First-principles data

Compound; Symmetry; Theory; Result
Hf2MnAu; P4/mmm; r²SCAN + spin-orbit coupling; "m_L(Mn) with spins along the c direction -0.021 μ_B; orbital contribution to the Mn magnetic moment with spins oriented along the a axis -0.013 μ_B"
C14 Fe₂Sc; P6₃/mmc; r²SCAN + spin-orbit coupling; "m_L(Sc) with spins along the c direction -0.003 μ_B; orbital contribution to the Sc magnetic moment with spins oriented along the a axis -0.003 μ_B"
orthorhombic CoPdRhTa; Pmmm; r²SCAN + spin-orbit coupling; "orbital moment μ_L of Ta for b-axis magnetisation -0.007 μ_B; orbital moment μ_L of Co for b-axis magnetisation 0.083 μ_B; m_L(Co) with spins along the c direction 0.055 μ_B"
RbCdVCl6; C2; r²SCAN + spin-orbit coupling; orbital moment μ_L of V for b-axis magnetisation -0.035 μ_B
rhombohedral Co₃Mg₂Si; R3̄m; r²SCAN + spin-orbit coupling; "m_L(Co) with spins along the c direction 0.080 μ_B; orbital contribution to the Co magnetic moment with spins oriented along the a axis 0.057 μ_B"
tetragonal CCo₂CrIn; P4/mmm; r²SCAN + spin-orbit coupling; "m_L(Co) with spins along the c direction 0.027 μ_B; m_L(C) with spins along the c direction -0.003 μ_B; orbital contribution to the Co magnetic moment with spins oriented along the a axis 0.051 μ_B; orbital contribution to the C magnetic moment with spins oriented along the a axis 0.001 μ_B"
Sr2CoO4; Cmce; r²SCAN + spin-orbit coupling; "orbital moment μ_L of Co for b-axis magnetisation 0.055 μ_B; m_L(Co) with spins along the c direction 0.055 μ_B"
CsBiCuCl6; C2; r²SCAN + spin-orbit coupling; "orbital moment μ_L of Cu for b-axis magnetisation 0.026 μ_B; orbital contribution to the Cu magnetic moment with spins oriented along [0.86 0 1] 0.026 μ_B"
tetragonal NbSnV₂; P4/mmm; r²SCAN + spin-orbit coupling; "m_L(V) with spins along the c direction -0.023 μ_B; orbital contribution to the V magnetic moment with spins oriented along the a axis -0.022 μ_B"
tetragonal FeNNi; P4/mmm; r²SCAN + spin-orbit coupling; "m_L(N) with spins along the c direction 0.001 μ_B; orbital contribution to the N magnetic moment with spins oriented along the a axis 0.002 μ_B"
cubic AgNi₄Sc; F4̄3m; r²SCAN + spin-orbit coupling; "orbital contribution to the Sc magnetic moment with spins oriented along the a axis -0.002 μ_B; orbital contribution to the Ni magnetic moment with spins oriented along the a axis 0.033 μ_B"
hexagonal MnSiTi; P6̄2m; r²SCAN + spin-orbit coupling; m_L(Ti) with spins along the c direction -0.009 μ_B
trigonal Mn₂PtTe₆; P3̄1m; r²SCAN + spin-orbit coupling; "m_L(Mn) with spins along the c direction 0.046 μ_B; orbital moment μ_L of Mn with magnetisation parallel to [1 1̄ 0] 0.044 μ_B"
hexagonal Ba₃Mn₂O₉Ti; P6₃/mmc; r²SCAN + spin-orbit coupling; m_L(Mn) with spins along the c direction -0.013 μ_B
orthorhombic Co₂GaLaN; Cmcm; r²SCAN + spin-orbit coupling; "m_L(La) with spins along the c direction -0.001 μ_B; m_L(Co) with spins along the c direction 0.083 μ_B"
TaFeGe; Pnma; r²SCAN + spin-orbit coupling; "orbital moment μ_L of Fe for b-axis magnetisation 0.142 μ_B; orbital contribution to the Fe magnetic moment with spins oriented along the a axis 0.126 μ_B"